Simulation summary

1. Ag6MnCl12 (#148): r²SCAN magnon bandwidth 55 meV
2. Ra2CaReO6 (#225): r²SCAN magnon bandwidth 234 meV
3. FeCoGa2 (#123): r²SCAN (remark: The state that began with all its spins parallel has reversed spins on Co, and lies 1.4 meV per spin above this order in r2SCAN, which is far less than spins in those directions do in the model. So its spins don't follow the model, and none of these values can be relied on) magnon bandwidth 339 meV
4. TlPbCo2Br8 (#148): r²SCAN magnon bandwidth 14 meV